Calculated properties

Compound & Space group & System & Theory & Remark & Result \\
\hline
Zn$_2$GeTe$_4$ & I$\bar{4}$2m & at 300 K & r2SCAN+rVV10 & - & force from third-order IFCs as % of that from second-order IFCs at classical thermal displacements 20; four-phonon share of heat-carrying phonon scattering in per cent 10; percentage of lattice thermal conductivity from wave-like tunnelling 1 \\
amorphous Nb–O (28.6 at.% Nb and 71.4 at.% O) & - & sulfur-on-oxygen substitution (SO), mean over sites & DFT-r2SCAN & the same calculation in HSE06 failed its lab check; a learned potential made the glass & (+2/+1) CTL above the VBM 2.48 eV; (+1/0) CTL above the VBM 1.25 eV; (0/-1) CTL above the VBM 3.15 eV; (+2/0) CTL above the VBM 1.86 eV \\
LiTl3S2 & C2/m & - & r2SCAN+rVV10 & - & principal EFG component V$_{zz}$ at the Li site -0.034 ×10²¹ V/m²; lithium electric field gradient (EFG) asymmetry parameter 0.14; magnitude of e²qQ/h at the Li site 0.033 MHz; highest Li NQR frequency 0.017 MHz \\
LiPbAuSe$_2$ & P2/c & - & r2SCAN+rVV10 & - & principal EFG component V$_{zz}$ at the Li site 0.057 ×10²¹ V/m²; lithium electric field gradient (EFG) asymmetry parameter 0.55; magnitude of e²qQ/h at the Li site 0.055 MHz; highest Li NQR frequency 0.029 MHz; principal EFG component V$_{zz}$ at the Pb site 9.85 ×10²¹ V/m²; lead electric field gradient (EFG) asymmetry parameter 0.21 \\
NaLiTiN2 & C2/m & - & DFT-r2SCAN & - & hole effective mass along the b axis 0.59 m0; hole effective mass at 19° from [101] 4.1 m0; hole effective mass at 5° from [10$\bar{1}$] 44 m0 \\
Sr$_3$SiCl$_2$ & Immm & - & r2SCAN+rVV10 & - & closest Sr–Si contact distance 3.04 Å; closest Sr–Cl contact distance 3.08 Å \\
KNbS$_2$ & P$\bar{6}$m2 & - & PET-OMat-S (machine-learned potential) & - & frequency of the lowest Γ-point optical mode (negative values denote imaginary frequencies) 110.1 1/cm \\
CuPSe4 & C2/c & electrons & r2SCAN with spin–orbit coupling & The undoped crystal's own electrons and holes change the coefficient by 10 μV/K or more up to 10¹⁸ per cm³ at 600 K and up to 10¹⁹ at 900 K, and the second set's often at heavier doping and lower temperature too. Those values hang on the gap, and on giving electrons and holes the same relaxation time. r2SCAN usually makes a gap too narrow. HSE06 gives these bands a gap of 1.24 eV & maximum power factor divided by relaxation time at 300 K 17 ×10¹⁰ W/(m K² s); maximum power factor divided by relaxation time at 600 K 31 ×10¹⁰ W/(m K² s); maximum power factor divided by relaxation time at 900 K 37 ×10¹⁰ W/(m K² s) \\
NaAlTeS & Cc & - & r2SCAN+rVV10 & - & electron occupation of the 3p subshell per aluminum atom 1.7; electron occupation of the 5s subshell per tellurium atom 1.7; centre of gravity of the occupied Te 5s states with respect to the top of the valence band -10.07 eV; electron occupation of the 5p subshell per tellurium atom 4.7; centre of gravity of the occupied Te 5p states with respect to the top of the valence band -1.29 eV; electron occupation of the 3p subshell per sulfur atom 4.9 \\
Ba$_3$Zr$_2$TiO$_9$ & P$\bar{3}$m1 & negative charge carriers (e⁻) & r2SCAN with spin–orbit coupling & - & Seebeck coefficient at 900 K and a carrier concentration of 1e+18 cm⁻³ -760 μV/K; Seebeck coefficient at 900 K and a carrier concentration of 1e+19 cm⁻³ -562 μV/K; Seebeck coefficient at 900 K and a carrier concentration of 1e+20 cm⁻³ -365 μV/K; Seebeck coefficient at 900 K and a carrier concentration of 1e+21 cm⁻³ -174 μV/K \\
MnCo$_2$Ga$_3$ & P4/mmm & - & DFT-r2SCAN & - & average second-order on-site IFC of Mn atoms 103 N/m; average second-order on-site IFC of Co atoms 140 N/m; average second-order on-site IFC of Ga atoms 145 N/m \\
LiF & Fm-3m & - & DFT-r2SCAN & - & average second-order on-site IFC of Li atoms 68 N/m; average second-order on-site IFC of F atoms 96 N/m \\